DFT results

| Compound | Space group | Theory | Result |
|---|---|---|---|
| barium lead tin oxide (Ba2PbSnO6) | P4/mmm, No. 123 | DFT-PBEsol | cell volume (Z = 1) 148.6 Å³ |
| Hf-Ti-Mo-Cu compound HfTiMoCu | P4mm, No. 99 | DFT (LDA) | unit-cell volume 61.59 Å³; number of atoms in the cell 4 |
| TlInP2Se6 | P-1, No. 2 | HSEsol | unit cell volume (20 atoms) 536.2 Å³; volume per atom 26.81 Å³ |
| indium(III) phosphide | P42/mnm, No. 136 | GFN1-xTB (tight binding) | volume of the conventional unit cell 226.7 Å³; number of formula units Z 4 |